First-principles data

Formula, Space group, Theory, Result
orthorhombic Ge3TeSe2, Pnma, r²SCAN+rVV10, volume of the conventional unit cell 608.9 Å³; number of atoms in the cell 24
rhombohedral GaTlSeTe, R3m, HSE06+D3(BJ), "volume of the conventional unit cell (hexagonal axes, 24 atoms) 690.5 Å³"
orthorhombic Ti2Nb2CN2, Imm2, r²SCAN+SOC, volume of the conventional unit cell (14 atoms) 162.9 Å³; volume per atom 11.63 Å³
LaV2Al20, Fd-3m, BLYP, volume of the conventional unit cell 3246 Å³; number of formula units Z 8; volume per atom 17.64 Å³
rhombohedral Mg3CdSTe3, R3m, PBEsol, volume of the conventional unit cell (hexagonal axes) 734.3 Å³; number of formula units Z 3
monoclinic PbSrO2, P2_1/c, r2SCAN, volume of the conventional unit cell 285.4 Å³; number of atoms in the cell 16
orthorhombic In2Al2As3Bi, Amm2, PBEsol, volume of the conventional unit cell (Z = 2) 439.9 Å³
rhombohedral AuCd6, R-3, PBEsol, volume of the conventional unit cell (hexagonal axes) 423.7 Å³; number of atoms in the cell 21